Computed values

According to r²SCAN, rhombohedral intermetallic Y4Rh2Cu (R-3m) has an E_f of -0.57 eV per atom.